Simulation summary

| Compound | Space group | Functional | Remark | Energy relative to the Pnc2 ordering [meV per atom] |
|---|---|---|---|---|
| MnZnF4 | P1 | r2SCANh | not the ground state; doubtful: it includes the strain energy of another functional's geometry | -0.033 |